Computed values

| compound | space group | system | method | remark | result |
|---|---|---|---|---|---|
| Pd4Au4Sn | I4/mmm | - | r²SCAN | - | mean Bader basin volume (Pd) 15.9 Å³; mean Bader basin volume (Au) 17.8 Å³; mean Bader basin volume (Sn) 15.3 Å³ |
| Lu6FeSb2 | P-62m | - | r²SCAN | - | interband ε2 (0.5 eV) 42; interband ε2 (0.75 eV) 32; interband ε2 (1 eV) 27; interband ε2 (1.25 eV) 24; interband ε2 (1.5 eV) 22; interband ε2 (2 eV) 13 |
| amorphous Sb42Ge23Te35 | - | - | r2SCAN+rVV10 | a learned potential made the glass; this method failed its lab check; its conductivities tend to be low | Allen-Feldman thermal conductivity (100 K) 0.148 W/(m K); Allen-Feldman thermal conductivity (150 K) 0.154 W/(m K); Allen-Feldman thermal conductivity (200 K) 0.156 W/(m K); Allen-Feldman thermal conductivity (250 K) 0.157 W/(m K); Allen-Feldman thermal conductivity (400 K) 0.158 W/(m K); Allen-Feldman thermal conductivity (500 K) 0.158 W/(m K) |
| ScZr4N5 | C2/m | spin-orbit: if heavy | r²SCAN | - | phonon-limited resistivity at 300 K along the best direction in r2SCAN, with any correction for spin-orbit coupling 14.36 μΩ cm; ratio of the highest to the lowest resistivity by direction in r2SCAN, with any correction for spin-orbit coupling 1.33; phonon-limited resistivity at 77 K by Ziman's formula in r2SCAN, with any correction for spin-orbit coupling 1.34 μΩ cm; rise of the phonon-limited resistivity with temperature at 300 K in r2SCAN, with any correction for spin-orbit coupling 0.440 % per K; Drude lifetime of the electrons at 300 K in r2SCAN, with any correction for spin-orbit coupling 6.0 fs; plasma energy in r2SCAN, with any correction for spin-orbit coupling 7.03 eV |
| Y5Ge4 | Cmce | - | r²SCAN | - | plasma energy (a) 0.67 eV; plasma energy (b) 2.7 eV; plasma energy (c) 2.7 eV |
| BaCuAs | P63/mmc | - | r2SCAN+rVV10 | - | elastic constant (C11) 121 GPa; elastic constant (C12) 31.9 GPa; elastic constant (C13) 35.7 GPa; elastic constant (C33) 95.4 GPa; elastic constant (C44) 37.2 GPa |
| MoIr5Al4 | P4/mmm | - | r²SCAN | - | calculated band gap with spin-orbit coupling 0.00 eV |
| wurtzite AlN | - | oxygen–vacancy pair moving on the nitrogen sublattice, 2+ charge state | HSE | The guest and the vacancy have formal charges of one sign, so they may repel, and be kept together only by the definition; this method missed its lab check | migration barrier (within the (0 0 1) plane) 4.61 eV |